WNi3 [Pmmn] / DFT (r2SCAN) / unit cell volume: 92.56 Å³ / number of atoms in the cell: 8
Ga2AlAs3 [I-4m2, #119] / DFT (r2SCAN) / unit cell volume: 275.0 Å³ / number of atoms in the cell: 12